DFT results

Formula & Symmetry & Method & Remark & Result \\
\hline
O$_{13}$Ti$_{8}$ & R$\bar{3}$, #148 & r2SCAN & no self-trapped carrier was found & energy gain on self-trapping of an excess electron 0.00 eV; electron self-trapping energy at a metal or metalloid site 0.00 eV \\
KCa2Nb3O10 & P21/m & r2SCAN & no self-trapped carrier was found & energy gain on self-trapping of an excess electron 0.00 eV \\
VO(AsO4) & P-1 & r2SCAN+rVV10 & - & energy gain on self-trapping of an excess electron 0.63 eV; self-trapped electron level depth 1.30 eV; electron self-trapping energy at a metal or metalloid site 0.63 eV \\